First-principles data

With r²SCAN + spin-orbit coupling, we obtain for CdI in P-3m1 a valence-band spin-splitting energy of 0.00 meV, a VB spin-splitting coefficient α of 0.00 eV Å, a CB spin splitting of 0.00 meV and a spin-splitting coefficient αCB of 0.00 eV Å.

With r2SCAN, we obtain for Sc2NiCu in P4/mmm a Ni quadrupolar coupling constant CQ (absolute value) of 0.452 MHz, a Ni NQR frequency ν_NQR (highest line) of 0.226 MHz, a Vzz(Cu) of -0.14 ×10²¹ V/m², a quadrupole asymmetry parameter for copper of 0.00, a Cu quadrupolar coupling constant CQ (absolute value) of 0.738 MHz and a Cu NQR frequency ν_NQR (highest line) of 0.369 MHz.

Calculations on Li14MgSi4 in I-42d with r2SCAN yield an electron occupation of the 3p subshell per silicon atom of 4.3 and a Si 3p-band center vs. VBM (occupied states) of -1.43 eV.

Calculations on Ba2AgZn4Ge3 in P-4m2 with r2SCAN yield an electron occupation of the 4s subshell per germanium atom of 1.7, a germanium 4s band centre (filled states only, Fermi level at zero) of -8.46 eV, an electron occupation of the 4p subshell per germanium atom of 4.0 and a germanium 4p band centre (filled states only, Fermi level at zero) of -2.53 eV.

With r²SCAN+rVV10 with HSE06 band edges, we obtain for Ho on Hg's site in Hg3CdS4 in I-42m (site 4d at 0 0.5 0.25, in the growth that favours it most) a formation energy with the Fermi level at midgap of 0.38 eV.

With r2SCAN, we obtain for Na3Tm2ScS6 in C2/m (remark: 4f levels left out) a calculated band gap Eg of 2.44 eV.

With LAK, we obtain for RbRuS2 in C2/c (remark: doubtful: the average over energy may be far from the value at the Fermi level itself, and can even change the other way) a mean density of states in a window of roughly ±0.2 eV centred on EF of 0.918 states/eV per atom.

With r2SCAN, we obtain for Li2PrNpO2Se2 in P4mm a formation energy per atom of -2.50 eV atom⁻¹.